Calculated properties

r2SCAN meta-GGA gives L21 ScCo2Sn an average volume of scandium atoms by Bader partitioning of 10.1 Å3, an average volume of cobalt atoms by Bader partitioning of 15.2 Å3 and an average volume of tin atoms by Bader partitioning of 19.5 Å3. GLLB-SC predicts that corundum-type In2O3 (space group R-3c) (+2.25% shear strain between [0001] and [1-100]) (remark: doubtful) has a direction-averaged hole mass m_h (harmonic mean) of 1.577 m₀. r2SCAN meta-GGA gives tetragonal Li2ClF (space group P4/nmm) an E_above_hull of 28 meV per atom, an atomization energy per atom of 3.93 eV atom⁻¹ and a density of 2.23 g/cm3. PET-MAD-S 1.6 (machine-learned potential) predicts that monoclinic ordered Mo0.75W0.25O3 (space group Cm) (at p = 4 GPa) has a V/N of 13.7 A^3/atom. r2SCAN meta-GGA predicts that monoclinic CuAu3Al (space group C2/m) has a spectral reflectance R(λ) at 450 nm of 50 %, a spectral reflectance R(λ) at 550 nm of 67 %, a spectral reflectance R(λ) at 633 nm of 76 % and a spectral reflectance R(λ) at 650 nm of 77 %. r2SCAN+rVV10 predicts that orthorhombic SrAs2 (space group Pnma) has a real permittivity ε′ at 633 nm of 11 and an Im(ε) at 633 nm of 6.2. r2SCAN meta-GGA gives MnCo2Ga4 (space group P4/mmm) (remark: the magnetic order is undecided) a largest local moment of 3.10 μB, a saturation magnetic polarisation J_s of 0.00 T, an absolute value of the spin polarization at E_F of 0.00 % and a lowest energy among non-FM spin configurations, referenced to FM of -2 meV per magnetic atom. r2SCAN+rVV10 gives tetragonal MgBeSn2As4 (space group I-42m) a density of 4.84 g/cm3, a decomposition energy ΔE_d (compound minus competing phases) of 15 meV per atom and an atomization energy per atom of 3.42 eV atom⁻¹. r2SCAN+rVV10 predicts that rhombohedral CuAlO2(01-12) deposited on rhombohedral CuInO2(11-20) has a work of separation of 1.02 J m⁻², a shortest nearest-neighbour distance across the interface of 1.85 Å and an interface dipole Δ of 0.730 eV. GGA-PBEsol gives AlIn5N6 (space group R3) a calculated lowest direct band-gap energy E_dir of 0.256 eV. r2SCAN meta-GGA gives tetragonal Hf3Co2Rh (space group P4/mmm) a V/N of 16.4 A^3/atom. r2SCAN with HSE06 band edges gives a N vacancy in tetragonal Hf2ON2 (space group I4/mmm) (remark: further charges may be stable) an E(3+/2+) - E_VBM of 0.52 eV, an E_CBM - E(3+/2+) of 2.50 eV, an E(2+/+) - E_VBM of 1.15 eV, an E_CBM - E(2+/+) of 1.88 eV and an E_CBM - E(+/0) of 0.04 eV.